At the r2SCAN+rVV10 level, monoclinic Ba3B2S6 (#15) shows an energy separation ΔE to the next valence band of 0.00 eV.
According to r2SCAN meta-GGA, Ge_i^{0} in tetragonal Zr5TaGe4 (#83) (30-atom cell, from the pure elements) has an E_form of 0.33 eV.
At the HSE06 hybrid DFT level, orthorhombic Li2Sr3Si2 (#57) shows a computed minimum direct energy gap of 0.71 eV and a computed E_g^SOC of 0.71 eV.
At the r2SCAN+rVV10 level, rhombohedral Tl4Y3US8 (#166) shows a zz component of the Y electric-field-gradient tensor in its principal axis system of 1.88 ×10²¹ V/m² and a quadrupole asymmetry parameter for yttrium of 0.16.
At the r2SCAN meta-GGA level, orthorhombic Y6Co2Ag (#71) shows a net magnetization of 0.00 Bohr magnetons per atom.
According to r2SCAN meta-GGA, tetragonal CoIr3Ga4 (#139) has a logarithmic derivative of the magnetic moment with respect to volume of 1.37 and a bulk modulus −V(∂P/∂V) of 219 GPa.
According to GW (G0W0@r2SCAN), Li3NbO4 (I-43m) has a computed energy band gap of 6.29 eV.
According to r2SCAN+rVV10, a RbTbSe2(0001)/MgTi2O5(001) stack has a work of interfacial separation of 0.449 J m-2, a closest atomic contact across the interface of 2.80 angstrom and an interface dipole barrier of -1.83 eV.
At the MACE-MPA-0 (machine-learned potential) level, monoclinic OsAg2CuO4 (#10) (remark: doubtful: it relaxed to a cell whose proportions differ from the given one's by over 8%) shows a volume per atom of 13.4 Å³/atom.
At the r2SCAN meta-GGA level, orthorhombic NaNb3O8 (#59) shows a pressure derivative of the band gap of 14.0 meV/GPa, a computed V(dE_g/dV) of -0.82 eV, a computed slope of the minimum direct gap vs. ln(V/V_0) of -0.15 eV and a bulk modulus −V(∂P/∂V) of 58.8 GPa.
At the r2SCAN+rVV10 level, monoclinic Cs2KBP2 (#12) shows a m_e* at 7° from the (100) plane normal of 0.67 mₑ, an electron effective mass along the b axis of 0.77 mₑ and an electron effective mass in a direction tilted 7 degrees from the c axis of 3.4 mₑ.
At the r2SCAN meta-GGA level, monoclinic LaCuSeS (#14) shows an energy above the hull (EAH) of 0.0 meV atom⁻¹, an E_coh of 4.97 eV/atom and a ρ of 5.98 g cm⁻³.
According to LAK, tetragonal Nb5CoSi2 (#115) has an electronic DOS in a window of about ±0.2 eV centered on the Fermi energy of 0.644 states/eV per atom.
At the r2SCAN meta-GGA level, P on Se's site in 2H-WSe2 (P63/mmc) shows a (0/-) CTL above the VBM of 0.07 eV.
According to r2SCAN+rVV10, trigonal CsAgGa2Cl8 (#147) has a d_NN(Ga–Cl) of 2.19 angstrom, a d_NN(Ag–Cl) of 2.73 angstrom and a d_NN(Cs–Cl) of 3.69 angstrom.
At the r2SCAN meta-GGA level, monoclinic Ca4Ta2O9 (#14) shows an elastic stiffness constant C46 of 0.4 GPa.
According to r2SCAN meta-GGA, U2Fe12P7 (P-6) has a total m_s (with SOC) of 3.04 μB per formula unit.
At the r2SCAN meta-GGA level, the (100) surface of Ti3P-type Nb3Si (P42/n) (ending in Nb over Si) shows a directionally averaged tensile surface stress of 3.1 N/m.
At the r2SCAN meta-GGA level, rhombohedral Al2O3 (#148) shows a modulus of rigidity of 141 GPa, a Young modulus of 345 GPa, a Poisson's ratio σ of 0.23, a ρ of 3.79 g cm⁻³, a bulk modulus −V(∂P/∂V) of 207 GPa and a universal anisotropic index of 0.48. In the lab, Al2O3 (corundum, R-3c) shows a Young's modulus of 400 GPa and a bulk modulus of 254 GPa (adiabatic). In the lab, Al2O3 (phase not stated) shows a shear modulus of 163.4 GPa, a Poisson's ratio of 0.23 (ceramic, high-density) and a density of 3980 kg/m³ (ceramic, 99.5% Al2O3).
According to revPBE0, tetragonal Bi2O2Se (#139) (-0.8% uniaxial strain along [100]) has a computed minimum direct band gap of 2.902 eV.
At the DFT (PBEsol) level, monoclinic CsKPdO2 (#12) (remark: without LO-TO splitting) shows a highest optical phonon frequency at Γ of 509 cm⁻¹.
At the r2SCAN meta-GGA level, monoclinic VAsP (#12) shows a Pugh ratio (K/G) of 1.24, a longitudinal sound velocity of 7.16 km s⁻¹, a transverse speed of sound of 4.46 km s⁻¹, an average speed of sound of 4.92 km s⁻¹, a Debye temperature θ_D of 597 K and a lower limit of lattice thermal conductivity of 1.5 W/(m K).
At the HSE06 hybrid DFT level, TlFeO3 (Pnma) shows a computed energy band gap of 1.50 eV.
At the r2SCAN meta-GGA level, Sc5ZrRu6 (Immm) shows an average Sc Bader charge of 1.49 e, an average Zr Bader charge of 1.46 e and an average Ru Bader charge of -1.49 e.